Simulation summary

Within r2SCAN+rVV10, C14H32Gd2O28 (P-1, No. 2) is found to have a Curie Weiss temperature of -0.14 K.